First-principles data

TaSe$_3$ [P2$_1$/m, No. 11]
functional: optB86b-vdW
net magnetization: 0.0 μB per atom

MoTiBa2O6 [I4/mmm]
functional: r2SCAN+U
net magnetization: 0.0 μB per atom

K$_8$SnSb$_4$ [Fd$\bar{3}$m, No. 227]
functional: r2SCAN
net magnetization: 0.0 μB per atom

BiMnPa$_2$O$_8$ [I$\bar{4}$, No. 82]
functional: r2SCAN
net magnetization: 0.3 μB per atom

Ca$_2$Sb$_2$S$_5$ [P2$_1$/c, No. 14]
functional: r2SCAN+rVV10
net magnetization: 0.0 μB per atom

Cr$_5$Ge$_3$C [P6$_3$/mcm, No. 193]
functional: r2SCAN
net magnetization: 0.8 μB per atom

Hf$_3$Zr$_3$CoAl$_2$ [P$\bar{6}$2m, No. 189]
functional: r2SCAN
net magnetization: 0.1 μB per atom

ZrTi$_3$Zn [P$\bar{1}$, No. 2]
functional: r2SCAN
net magnetization: 0.0 μB per atom

CoAgGe [P2$_1$/c, No. 14]
functional: r2SCAN
net magnetization: 0.0 μB per atom

Ag$_2$(BF$_4$)F$_2$ [Pmc2$_1$, No. 26]
functional: r2SCAN
net magnetization: 0.1 μB per atom

Si$_2$Se$_3$ [Pnma, No. 62]
functional: r2SCAN+rVV10
net magnetization: 0.0 μB per atom

Nb2Mn3Ga [P63/mmc]
functional: r2SCAN
net magnetization: 0.0 μB per atom

Sc$_6$MgSn [P4/mmm, No. 123]
functional: r2SCAN
net magnetization: 0.5 μB per atom

Cs3MoO5 [Ibam]
functional: r2SCAN+U
remark: the magnetic order is undecided
net magnetization: 0.1 μB per atom

Bi$_2$Ta$_8$O$_7$ [I4/mmm, No. 139]
functional: r2SCAN
net magnetization: 0.0 μB per atom

CuZn$_2$MnSe$_4$ [I$\bar{4}$2m, No. 121]
functional: r2SCAN
net magnetization: 0.5 μB per atom